DFT results

compound	space group	theory	result
PbS2 (lead(IV) sulfide)	Pnnm	DFT (LDA)	unit cell volume 155.4 Å³; number of atoms in the cell 6; volume per atom 25.90 Å³
SiO2 (silica)	P6222	DFT (PBEsol)	unit cell volume 124.4 Å³; number of formula units Z 3